DFT results

When CaY₃Zr₂N₆ (space group #12) is calculated with r²SCAN, the shear modulus is 137 GPa, the Young's modulus is 329 GPa, the Poisson ratio is 0.20, the density is 5.83 g/cm³, the hydrostatic bulk modulus is 184 GPa and the universal anisotropy index is 0.01.

We ran r²SCAN on Ba₃In₂TeO₉ (space group #71) and found that its shear modulus is 75.5 GPa, its Young's modulus is 191 GPa, its Poisson ratio is 0.26, its density is 6.96 g/cm³, its hydrostatic bulk modulus is 134 GPa and its universal anisotropy index is 0.01.

When CaNi₂O₃(O₂) (space group #59) is calculated with r2SCAN+U, the shear modulus is 39.0 GPa, the Young's modulus is 103 GPa, the Poisson ratio is 0.33, the density is 3.84 g/cm³, the hydrostatic bulk modulus is 94.3 GPa and the universal anisotropy index is 2.2.

When Mo₂Ir₃Zn (space group #123) is calculated with r²SCAN, the shear modulus is 152 GPa, the Young's modulus is 387 GPa, the Poisson ratio is 0.27, the density is 16 g/cm³, the hydrostatic bulk modulus is 284 GPa and the universal anisotropy index is 0.50.

We ran r2SCAN+rVV10 on C6H17GeN3S3 (space group P-1) and found that its shear modulus is 7.5 GPa, its Young's modulus is 19.6 GPa, its Poisson ratio is 0.30, its density is 1.74 g/cm³, its hydrostatic bulk modulus is 14.0 GPa and its universal anisotropy index is 2.9.

When Li₃Sr₂TaN₄ (space group #58) is calculated with r²SCAN, the shear modulus is 55.2 GPa, the Young's modulus is 138 GPa, the Poisson ratio is 0.25, the density is 5.29 g/cm³, the hydrostatic bulk modulus is 92.6 GPa and the universal anisotropy index is 0.13.

We ran PBEsol on YFe₂SiC (space group #63) and found that its shear modulus is 99 GPa and its Young's modulus is 253 GPa.

When NaCoO₂ (space group #186) is calculated with r2SCAN+U, the shear modulus is 98 GPa and the Young's modulus is 243 GPa.